First-principles data

[r2SCAN+rVV10] As–Te–Se glass (26 at.% As, 40 at.% Te and 34 at.% Se) (remark: a learned potential made the glass): density ρ = 5.03 g cm⁻³
[r2SCAN] Ga₃Hf (I4/mmm): density ρ = 9.64 g cm⁻³, energy relative to the most stable decomposition products = -35 meV per atom, atomisation energy per atom = 4.13 eV/atom, DOS at the Fermi level = 0.23 per eV per atom